DFT results

ZrTiPd [I4mm] / DFT (r2SCAN) / unit cell volume (6 atoms): 108.1 Å³ / volume per atom: 18.01 Å³
SnSiGe2 [I-42d] / PET-OMAD-S (machine-learned potential) / unit cell volume: 392.4 Å³ / number of formula units Z: 4
chalcopyrite CuInSe2 [I-42d] / DFT (r2SCAN) / unit cell volume (16 atoms): 393.0 Å³
ScTi4Rh5 [P4/mmm] / PET-MAD-S 1.6 (machine-learned potential) / unit cell volume: 152.2 Å³ / number of formula units Z: 1
hexagonal gallium(II) sulfide / HSE06+D3 / unit cell volume (Z = 4): 167.0 Å³ / volume per atom: 20.88 Å³
HgSe2 [Pa-3] / PBE+D3(BJ) / unit cell volume (12 atoms): 309.0 Å³ / volume per atom: 25.75 Å³
Mg2Hg5STe6 [Cm] / PET-MAD-S 1.6 (machine-learned potential) / unit cell volume: 936.7 Å³ / number of formula units Z: 2
Ca2Mn4N2AsP [Amm2] / DFT (r2SCAN) (remark: not the ground state; doubtful) / unit cell volume (20 atoms): 284.9 Å³
NbSiC2 [P3m1] / MACE-MPA-0 (machine-learned potential) / unit cell volume: 149.3 Å³ / number of atoms in the cell: 12
Mo6RhNi [Pm-3] / MACE-MPA-0 (machine-learned potential) / unit cell volume (Z = 1): 119.9 Å³
perovskite YTiO3 / DFT (r2SCAN) / unit cell volume (Z = 4): 230.0 Å³ / volume per atom: 11.50 Å³
In4AlSb2As3 [C2] / DFT-PBE / unit cell volume: 617.5 Å³ / number of formula units Z: 2 / volume per atom: 30.88 Å³
TlZnO(AsO4) [Pnnm] / DFT (r2SCAN) / unit cell volume (32 atoms): 479.4 Å³
cadmium metaborate [I4/m] / DFT-PBEsol / unit cell volume (14 atoms): 144.7 Å³
alpha-rubidium tetrafluoroaluminate [P4/mbm] / hybrid DFT (HSE06) / unit cell volume (12 atoms): 169.0 Å³
carbon dioxide [R32] / SevenNet-l3i5+D3(BJ) (machine-learned potential) / unit cell volume (hexagonal axes): 248.9 Å³ / number of atoms in the cell: 27
Li4PmTm3Se8 [R-3m] / DFT (r2SCAN) / unit cell volume (hexagonal axes, 48 atoms): 1103 Å³
zinc silicon nitride [R3m] / PET-OMAD-S+D3(BJ) (machine-learned potential) / unit cell volume (hexagonal axes, Z = 3): 123.1 Å³ / volume per atom: 10.26 Å³
HfWSn [I4/mmm] / N12 / unit cell volume: 235.0 Å³ / number of formula units Z: 4
InZrCu4 [F-43m] / WC / unit cell volume (24 atoms): 346.0 Å³
CuInSi2As4 [I-4] / r2SCAN+rVV10 / unit cell volume (16 atoms): 352.2 Å³
ordered InGa0.5Al0.5O3 [P-6m2] / DFT (LDA) / unit cell volume (10 atoms): 110.4 Å³
In4NAs2P [R3m] / r2SCAN+SOC / unit cell volume (hexagonal axes): 584.5 Å³ / number of formula units Z: 3
Ti5Ta [P-62m] / r2SCAN+rVV10 / unit cell volume: 104.0 Å³ / number of formula units Z: 1
MgV2Cl6 [C2/m] / rVV10 (remark: not the ground state) / unit cell volume (Z = 2): 393.4 Å³
GeC7 [P-43m] / AM05 / unit cell volume (8 atoms): 57.06 Å³
titanium orthosilicate [I-4] / SevenNet-0 (machine-learned potential) / unit cell volume (Z = 2): 250.7 Å³
Si4AsN3O2 [P1] / DFT (LDA) / unit cell volume: 131.8 Å³ / number of atoms in the cell: 10
GaAlAs2 [P3m1] / DFT (r2SCAN) / unit cell volume: 91.32 Å³ / number of formula units Z: 1 / volume per atom: 22.83 Å³
CrMoN2 [Pmm2] / DFT-PBEsol / unit cell volume: 36.01 Å³ / number of formula units Z: 1
zirconium silicon sulfide [P4/nmm] / DFT-PBE / unit cell volume (6 atoms): 102.9 Å³
Mn16PdCr7O32 [P-1] / hybrid DFT (HSE06) / unit cell volume: 609.8 Å³ / number of formula units Z: 1 / volume per atom: 10.89 Å³